Task: estimate the vdW-DF-C09 result for Ca2Pd3Au (R-3m).
Answer: volume of the unit cell (hexagonal axes) 338.9 Å³ and number of atoms in the cell 18

Task: estimate the r²SCAN+U result for NaGeVSiO6 (C2, No. 5).
Answer: volume of the conventional unit cell 446.4 Å³ and number of formula units Z 4